Calculated properties

rhombohedral La₃SrBa₄Te₈ [No. 166] / r²SCAN+rVV10 / colour CIELAB (L*) 44 / colour CIELAB (a*) 0.00 / colour CIELAB (b*) -17 / colour CIELAB (C*) 17
monoclinic potassium dihydrogen phosphate [No. 4] / r²SCAN / nearest neighbours (H–O) 1.00 Å / nearest neighbours (P–O) 1.49 Å / nearest neighbours (K–O) 2.68 Å
(1 1 0)-oriented tetragonal InLa₃Mg₂ surface [No. 123], 8.3 Å thick / MACE-MPA-0 (machine-learned potential) / surface energy 0.67 J/m2
(1 1 3)-oriented orthorhombic Sn₂GaBr₅ surface [No. 63] / r²SCAN / surface ionization energy 6.00 eV
Cu2CdSiSe3S [Cm] / r²SCAN / electron effective mass 0.15 m_e
4H-silicon carbide, Al at the Si position adjacent to Mg at the Si position / HSE06 (remark: shallow levels aren't counted) / highest stable charge 0 e / lowest stable charge -3 e
tetragonal ZnSiAs₂ (110)/monoclinic LaTaO₄ (100) / r²SCAN+rVV10 / work of separation 1.01 J/m² / shortest distance across 1.71 Å / interface dipole 2.04 eV
monoclinic Ni₂Rb₂TeO₆ [No. 12], 600 K / r²SCAN+U / cubic forces at classical thermal displacements percent of harmonic 21 / four phonon percent of heat carrying phonons scattering 18 / tunnelling percent of conductivity 19
PdSeO3 [P21/m], interstitial Pd / r²SCAN+rVV10 with HSE06 band edges / transition level above valence band (+2/+1) 0.04 eV / transition level below conduction band (+2/+1) 2.80 eV / transition level above valence band (+1/0) 1.15 eV / transition level below conduction band (+1/0) 1.69 eV / transition level above valence band (0/-1) 2.46 eV / transition level below conduction band (0/-1) 0.38 eV
orthorhombic IrTa₄C₂ [No. 63] / r²SCAN / reflectance (450 nm) 48 % / reflectance (550 nm) 53 % / reflectance (633 nm) 54 % / reflectance (650 nm) 55 %
tetragonal Cu₂BiLaO₂Te₂ [No. 99] / r²SCAN / volume 20.1 Å³/atom
monoclinic Ni₂Zr₂Hf₃ [No. 12] / r²SCAN / volume 19.2 Å³/atom